Computed values

Calculations on Hf15IO32 [P1] with r2SCAN yield a volume of the unit cell of 1122 Å³ and a number of formula units Z of 2. With PBEsol, we obtain for monoclinic Ti₃VC₃N [Cm, No. 8] a volume of the unit cell of 150.9 Å³ and a number of formula units Z of 2. Calculations on antifluorite Na2S [Fm-3m] with r2SCAN yield a volume of the unit cell (Z = 4) of 276.0 Å³. With MACE-MPA-0 (machine-learned potential), we obtain for CrB4 [Pnnm] a volume of the unit cell (10 atoms) of 74.70 Å³ and a volume per atom of 7.470 Å³. Calculations on Y2PdTe [R3m] with HSE12 yield a volume of the unit cell (hexagonal axes) of 327.8 Å³ and a number of formula units Z of 3. With PBEsol, we obtain for orthorhombic Hf₃ZnO [Cmcm, No. 63] a volume of the unit cell (Z = 4) of 317.6 Å³. Calculations on cubic TmMg₃ [Fm3̄m, No. 225] with r2SCAN yield a volume of the unit cell (16 atoms) of 380.3 Å³ and a volume per atom of 23.77 Å³. Calculations on tetragonal GeZr₂TiO₈ [P4̄m2, No. 115] with PBE yield a volume of the unit cell (Z = 1) of 131.5 Å³. Calculations on orthorhombic In₂BiSe₄ [Imma, No. 74] with r2SCAN yield a volume of the unit cell (Z = 4) of 830.5 Å³. With SevenNet-l3i5 (machine-learned potential), we obtain for triclinic HfZrTi₂N₄O₂ [P1, No. 1] a volume of the unit cell of 117.8 Å³ and a number of formula units Z of 1. With r2SCAN+SOC, we obtain for alpha-NbO₂ [I4₁/a, No. 88] a volume of the unit cell (Z = 32) of 1129 Å³. With SCAN, we obtain for kotulskite (PdTe) a volume of the unit cell (4 atoms) of 84.63 Å³ and a volume per atom of 21.16 Å³. With r2SCAN+D3(BJ), we obtain for AsTe2 [C2/m] a volume of the unit cell (Z = 8) of 740.6 Å³. Calculations on monoclinic Mg₆Hf₂ZrIn₃ [C2/m, No. 12] with PBEsol yield a volume of the unit cell of 497.5 Å³ and a number of atoms in the cell of 24. Calculations on monoclinic Mg₁₈Ni₈CdInSb₈Te₁₂ [Pm, No. 6] with r2SCAN yield a volume of the unit cell (48 atoms) of 1088 Å³ and a volume per atom of 22.66 Å³. With r2SCAN, we obtain for tetragonal CaCu₂Zn₂ [I4/mmm, No. 139] a volume of the unit cell of 172.5 Å³ and a number of formula units Z of 2. With r2SCAN, we obtain for triclinic CuSi₅(P₂O₇)₆ [P1̄, No. 2] a volume of the unit cell of 690.6 Å³ and a number of formula units Z of 1. Calculations on RhSb3 [Im-3] with SCAN yield a volume of the unit cell (32 atoms) of 792.6 Å³ and a volume per atom of 24.77 Å³. With r2SCAN+rVV10, we obtain for δ-TiN a volume of the unit cell (Z = 4) of 75.79 Å³. With HSE06, we obtain for BaZnBiH [P3m1] a volume of the unit cell (Z = 1) of 99.02 Å³. Calculations on trigonal K₄Hf₅O₁₂ [P3̄m1, No. 164] with r2SCAN yield a volume of the unit cell of 300.7 Å³ and a number of atoms in the cell of 21. Calculations on tetragonal CaY₂AlO [P4/mmm, No. 123] with AM05 yield a volume of the unit cell of 104.4 Å³, a number of atoms in the cell of 5 and a volume per atom of 20.89 Å³. Calculations on tetragonal Sc₃Ag₂ [I4/mmm, No. 139] with HSE06 yield a volume of the unit cell (10 atoms) of 214.7 Å³ and a volume per atom of 21.47 Å³. Calculations on AlCuZn2 [P63/mmc] with PET-MAD-S 1.6 (machine-learned potential) yield a volume of the unit cell of 115.5 Å³, a number of atoms in the cell of 8 and a volume per atom of 14.43 Å³. Calculations on monoclinic Ti₉Al₄Ga₂ [Cm, No. 8] with PET-OMat-S (machine-learned potential) yield a volume of the unit cell of 493.3 Å³ and a number of formula units Z of 2. Calculations on cubic PbNbO₃ [Pm3̄m, No. 221] with r2SCAN+rVV10 yield a volume of the unit cell (5 atoms) of 66.30 Å³. With PBEsol+U, we obtain for K2TlFeO4 [I-4] (remark: not the ground state) a volume of the unit cell (Z = 2) of 275.4 Å³. With r2SCAN, we obtain for orthorhombic YZrNi₂ [Amm2, No. 38] a volume of the unit cell (8 atoms) of 144.8 Å³. Calculations on monoclinic BaSi₄O₉ [C2, No. 5] with HSE06 yield a volume of the unit cell (Z = 2) of 317.7 Å³. Calculations on monoclinic VOF₂ [P2, No. 3] with r2SCAN+U yield a volume of the unit cell of 201.1 Å³ and a number of atoms in the cell of 16. With PET-OMat-S (machine-learned potential), we obtain for Pb2TeS [P4/mmm] a volume of the unit cell (4 atoms) of 126.2 Å³. Calculations on orthorhombic RuMnO₄ [Pmmm, No. 47] with PBEsol yield a volume of the unit cell of 117.0 Å³ and a number of formula units Z of 2.